DFT results

SrPtAuAl5 (space group Imm2) | DFT-r2SCAN | Pt 5d orbital occupancy per atom 9.1 | occupied Pt 5d band center relative to the Fermi level -4.51 eV | Au 5d orbital occupancy per atom 9.5 | occupied Au 5d band center relative to the Fermi level -6.25 eV | Al 3p orbital occupancy per atom 2.3 | occupied Al 3p band center relative to the Fermi level -3.69 eV
SrZnAsO (space group P-3m1) | DFT-r2SCAN | K_0 73 GPa
C12H12Ho2N2O16 (space group P-1) | r2SCAN+rVV10 (remark: 4f levels left out) | E above hull 121 meV atom⁻¹ | ρ 3.01 g/cm3
InGa3AlSb5 (space group Cm), [1-100] axis strained by +3%, remaining dimensions unchanged | DFT-r2SCAN (remark: doubtful: the gap is so narrow that the bands may be crossed or inverted) | calculated band gap 0.03 eV
Ti2NbCo (space group P4/mmm) | DFT-r2SCAN (remark: metallic, and in good metals electrons carry most of the heat) | bulk-to-shear modulus ratio 3.01 | longitudinal wave velocity 5.69 km s⁻¹ | shear sound velocity 2.73 km s⁻¹ | mean sound velocity v_m 3.07 km s⁻¹ | Θ_D 367 K | minimum lattice thermal conductivity κ_min 1.0 W/mK
71HfO2–23.2La2O3–5.8Ta2O5 glass (mol%) | r2SCAN+rVV10 (remark: a learned potential made the glass; this method failed its lab check; its conductivities tend to be low) | κ_AF at 600 K 0.870 W/mK
NbSbS4 (space group Cmm2) | r2SCAN+rVV10 | area-normalized exfoliation energy 18.6 meV/Å² | exfoliation energy E_exf (dispersion term omitted) 5.7 meV/Å²
HfPtS4 (space group P-3m1), under biaxial strain of +2% in the (0001) plane | optB88-vdW | elastic strain energy 9.565 meV atom⁻¹ | average in-plane normal stress (+ tensile, − compressive) 3.594 GPa
C36H34N2NiO6 (space group P-1) | r2SCAN+rVV10 | N 2p orbital occupancy per atom 2.9 | barycentre of the filled part of the N 2p band referenced to the valence band edge E_v -5.04 eV | H 1s orbital occupancy per atom 0.7 | barycentre of the filled part of the H 1s band referenced to the valence band edge E_v -6.01 eV | Ni 3d orbital occupancy per atom 8.3 | barycentre of the filled part of the Ni 3d band referenced to the valence band edge E_v -1.26 eV
Rb4AgCl6 (space group P4/mnc) | DFT-HSE06 | max. abs. magnetic moment per Ag atom (within atomic spheres) 0.40 μ_B | max. abs. magnetic moment per Cl atom (within atomic spheres) 0.14 μ_B
CsBi2Br7 (space group P-1), conduction-band electrons | HSE06+SOC | Seebeck coefficient (1e+18 cm⁻³ doping, 600 K) -709 μV K⁻¹ | Seebeck coefficient (1e+19 cm⁻³ doping, 600 K) -510 μV K⁻¹ | Seebeck coefficient (1e+20 cm⁻³ doping, 600 K) -310 μV K⁻¹ | Seebeck coefficient (1e+21 cm⁻³ doping, 600 K) -93 μV K⁻¹
BaMg2AgGa (space group I4mm) | DFT-r2SCAN | zz component of the Ba electric-field-gradient tensor in its principal axis system 6.38 ×10²¹ V/m² | (V_xx − V_yy)/V_zz at the Ba site 0.00 | size of the Ba NMR quadrupolar coupling C_Q 36.4 MHz | highest-frequency Ba NQR line 18.2 MHz | zz component of the Mg electric-field-gradient tensor in its principal axis system -1.17 ×10²¹ V/m² | (V_xx − V_yy)/V_zz at the Mg site 0.46
strontium acetylide-II (space group C2/c), hole carriers | r2SCAN+SOC | Seebeck coefficient (1e+18 cm⁻³ doping, 300 K) 747 μV K⁻¹ | Seebeck coefficient (1e+19 cm⁻³ doping, 300 K) 549 μV K⁻¹ | Seebeck coefficient (1e+20 cm⁻³ doping, 300 K) 352 μV K⁻¹ | Seebeck coefficient (1e+21 cm⁻³ doping, 300 K) 169 μV K⁻¹
delafossite YCuO2 (space group R-3m) | DFT-r2SCAN | zz component of the O electric-field-gradient tensor in its principal axis system 4.63 ×10²¹ V/m² | (V_xx − V_yy)/V_zz at the O site 0.00 | size of the O NMR quadrupolar coupling C_Q 2.87 MHz | highest-frequency O NQR line 0.861 MHz
Sb8Te3 (space group R-3m) | rev-vdW-DF2 | cell volume per atom 31.9 A^3/atom
CaZnAs (space group C2/m) | N12 | cell volume per atom 21.8 A^3/atom
Hg3PaCl6 (space group C2/m) | r2SCAN+rVV10 | calculated band gap 0.00 eV
Hf4SiC2 (space group Cmcm) | DFT-r2SCAN | cell volume per atom 15.4 A^3/atom
BaAgSeF (space group P4/nmm), Ag vacancy (V_Ag), at the allowed chemical potentials that minimize its formation energy | r2SCAN with HSE06 band edges | formation energy (E_F = E_g/2) -0.18 eV
MgZr4O9 (space group C2/m) | Boltzmann equation in r2SCAN | relative coherence contribution to the lattice thermal conductivity at 300 K (BTE, r2SCAN) 12.18 % | mean ratio of phonon line width to phonon frequency at 300 K (DFT-BTE, r2SCAN) 2.52 % | average lattice thermal conductivity at 300 K (r2SCAN) 6.52 W/mK
Rb2NaVF6 (space group R-3m) | r2SCAN+U shifted to the HSE06 gap | direct-transition absorption onset at α = 10 × 10⁴ cm⁻¹ 7.51 eV | direct-transition absorption coefficient α(589 nm) 0.00 per μm | ideal solar cell efficiency η (thickness L = 0.5 μm, direct absorption) 0.2 %
RhAuSn2 (space group P21/m) | DFT-r2SCAN | formation energy per atom -0.19 eV per atom
Bi2MoO6 (space group P42/mnm) | DFT-r2SCAN | Bi 6s orbital occupancy per atom 1.8 | barycentre of the filled part of the Bi 6s band referenced to the valence band edge E_v -8.56 eV | Bi 6p orbital occupancy per atom 1.2 | barycentre of the filled part of the Bi 6p band referenced to the valence band edge E_v -4.60 eV | Mo 4d orbital occupancy per atom 3.4 | barycentre of the filled part of the Mo 4d band referenced to the valence band edge E_v -4.92 eV
LaNiGa(20-1) surface (space group P21/c), spin polarization neglected | DFT-r2SCAN | γ_surf 1.09 J/m²